First-principles data

r2SCAN+rVV10 gives the orthorhombic ZrGeTe4(010)/tetragonal AlInP2(100) [zincblende (110)] interface, lattice match 3 a work of separation of 0.185 J/m², a shortest distance across of 2.57 Å and an interface dipole of -0.0140 eV. r2SCAN+rVV10 with HSE06 band edges gives a Si substitutional on As in BaGe2As2 in #105 (in the growth environment that most promotes this defect) a formation energy with Fermi level in mid gap of 1.34 eV. rVV10 gives Nb2W2S7Te in #1 a density of states within about 0.4 eV of the Fermi level of 0.513 states/eV per atom. r²SCAN predicts that a (1 0 1) slab of TmNi2B2C in #139 (outermost layer half a plane of Tm, subsurface Ni) has a surface energy of 2.3 J/m2.